According to r2SCAN+rVV10, PdGa2Br4Cl4 (space group C2/m, monoclinic) has a volume of 28 Å³ per atom. At the r2SCAN level, the (001) surface of CeCo2Ge2 (space group I4/mmm) (ending in half a plane of Ce over Ge) shows a work function of 2.5 eV. According to r2SCAN + spin-orbit coupling, Fe2Ni3Rh (space group Cmmm, orthorhombic) has a magnetic anisotropy constant of 0.12 MJ/m³, a magnetic anisotropy energy of 0.010 meV per magnetic atom, a magnetic anisotropy field of 0.20 T, a magnetic hardness parameter of 0.26, a bound on the energy product of 209 kJ/m³ and a spin magnetisation of 1.52 T. At the HSEsol level, Fe2TiO4 (space group Imma) shows a spin moment of Fe of 3.42 μB. When Fe2TiO4 (phase not stated) is measured, the ordered moment is 4.2 μB (for Fe, 4.2 K). At the r2SCAN level, Cu2MgZrO4 (space group P2/m, monoclinic) shows a volume of 13 Å³ per atom. According to r2SCAN+rVV10, CoGaNbS4 (space group Pc, monoclinic) has an energy of formation of -0.9 eV per atom. At the r2SCAN+U level, NaTaVO5 (space group C2/c) shows a volume of 13 Å³ per atom. According to r2SCAN, RuAsO4 (space group I4_1md, tetragonal) has a mean Bader charge (Ru) of 1.70 e, a mean Bader charge (As) of 2.66 e and a mean Bader charge (O) of -1.09 e.